Computed values

Task: estimate the r2SCAN+rVV10 result for Hg4H2ClF2 in P-1.
Answer: mass per unit volume 8.32 g/cm³, energy of cohesion 2.03 eV atom⁻¹ and N(E_F) 0.08 per eV per atom

Q: What does r2SCAN+rVV10 give for tetragonal Na3PS4?
A: The maximum electromechanical coupling coefficient k_t² is 5.7 %, the piezoelectric coefficient e_33 along the direction of its maximum is 0.42 C/m² and the d_h is 0.0 pC/N.

Q: What does DFT (PBEsol) give for In2GaN3 in P-3m1?
A: The isotropic shear modulus μ (Hill approximation) is 94.06 GPa, the Young's modulus (Voigt–Reuss–Hill average) is 242.4 GPa, the single-crystal elastic constant C11 is 320.1 GPa, the single-crystal elastic constant C12 is 152.8 GPa and the single-crystal elastic constant C13 is 96.60 GPa.

Task: estimate the DFT (PBEsol) result for Pt2ZrAl in P6_3/mmc.
Answer: minimum eigenvalue of the electron-phonon resistivity tensor ρ_e-ph at 300 K 21.87 micro-ohm cm, maximum-to-minimum directional resistivity ratio 1.60, ρ_ph(77 K) from Ziman's resistivity formula 3.80 micro-ohm cm, temperature coefficient of the phonon-limited resistivity at 300 K 0.37 % per K, electron momentum relaxation time at 300 K (Drude model) 10.5 fs and unscreened plasma energy ħω_p calculated with the PBEsol functional 4.33 eV

Q: What does r2SCAN meta-GGA give for β-NaFeO2-type LiInS2?
A: The net spin moment is 0.00 μB/atom.

Task: estimate the r2SCAN with spin-orbit coupling result for zinc-blende ZnSe in F-43m.
Answer: split-off energy Δ_0 at the VBM in r²SCAN 0.372 eV, r²SCAN spin-splitting energy ΔE at the VBM 0.000 meV, CBM spin splitting (r2SCAN) 0.000 meV, Rashba coupling strength α_R at the bottom of the conduction band in r2SCAN 0.00 eV Å and valley splitting at the valence band maximum (r2SCAN) 0.000 meV

Task: estimate the r2SCAN meta-GGA result for NaCuCl2 in R-3m.
Answer: mass per unit volume 2.50 g/cm³

Q: What does LAK give for A15 V3Si in Pm-3n (remark: doubtful: it includes the strain energy of another functional's geometry)?
A: The ΔH_f is -0.44 eV atom⁻¹.
Experiment gives it a formation enthalpy of -0.4014 eV/atom (cubic).

Task: estimate the r2SCAN meta-GGA result for fcc Cu (-0.8% (001) biaxial strain).
Answer: ρ(300 K) 1.7 micro-ohm cm
In experiments on unstrained Cu (Fm-3m), the resistivity is 1.75 μΩ cm (cold-worked).

Task: estimate the r2SCAN+rVV10 result for NaPd2AlO6 in Cm.
Answer: mass per unit volume 4.70 g/cm³, energy relative to the most stable decomposition products 12 meV atom⁻¹ and energy of cohesion 4.54 eV atom⁻¹

Task: estimate the learned potential, on a structure that it relaxed and DFT didn't result for the (0001) surface of γ-Ni31Si12.
Answer: E_ads(C) from an ML potential on its own relaxed geometry without DFT relaxation 2.21 eV, E_ads(O) from an ML potential on its own relaxed geometry without DFT relaxation -0.22 eV and carbon adsorption energy minus oxygen adsorption energy from a machine-learning force field (MLFF), on an MLFF-optimised structure not optimised by DFT 2.42 eV

Task: estimate the r2SCAN+D4 result for Cl4O3 in P1.
Answer: mass per unit volume 1.77 g/cm³